formula	symmetry	system	functional	remark	result
hexagonal Hf₄InGaP₂	P6̄m2	-	DFT (r2SCAN)	-	stiffness coefficient c11 185 GPa; stiffness coefficient c12 80.7 GPa; stiffness coefficient c13 89.3 GPa; stiffness coefficient c33 194 GPa; stiffness coefficient c44 95.0 GPa
monoclinic La₈Co₂S	C2/m	-	DFT (r2SCAN)	-	formation enthalpy -0.38 eV atom⁻¹
La2Pt2SbP	P3m1	-	DFT (r2SCAN)	-	electronic density of states N(E_F) with SO coupling 0.34 per eV per atom
Sr2In2Bi2As	C2/m	-	r2SCAN+rVV10	-	NN In–As separation 2.66 Å; NN Sr–As separation 3.07 Å; NN In–Bi separation 3.14 Å
rhombohedral TlDyS₂	R3̄m	-	hybrid DFT (HSE06)	-	electronic contribution to the dielectric constant 6.41; refractive index (RI) 2.53; birefringence magnitude 0.118; reflectance R (hν < E_g) 0.188; optical polarizability 15.7 Å³ per formula unit
WRh2Ga	I4/mmm	-	TASK	-	average DOS within approximately ±0.2 eV of the Fermi level 0.618 states/eV per atom; average v_F 3.817 10⁵ m/s
hexagonal CaAgSb	P6₃mc	-	r2SCAN+rVV10 shifted to the HSE06 gap	-	computed energy difference ΔE (absorption onset minus band gap) 0.71 eV; direct absorption onset at α = 10 μm⁻¹ 1.75 eV; α_direct at λ = 589 nm 20 per μm; maximum theoretical PV efficiency for a 0.5-micrometer-thick absorber (direct absorption only) 9.4 %
cubic Sc₄Pt₇Ga₆	Im3̄m	-	DFT (r2SCAN)	-	K_0 160 GPa
non-crystalline 67SiO2-26.6ZnO-6.4Al2O3 (mol%)	-	-	r2SCAN+rVV10	a learned potential made the glass	optical relative permittivity ε_opt 2.46; static dielectric constant 5.87
Fm-3m Co2MnAl(110) on F-43m BAs(110)	-	-	r2SCAN+rVV10	this method failed a lab check: work of separation	ideal work of separation (W_sep) 2.78 J m-2
orthorhombic Li₂PdRhF₈	Cmmm	-	DFT (r2SCAN)	-	volume magnetization μ_0M 0.086 T
trigonal HfTi₃Si₂C₆	P3m1	+2.4% uniaxial strain along [11-20]	DFT (PBEsol)	-	cell volume per atom 12.6 Å³/atom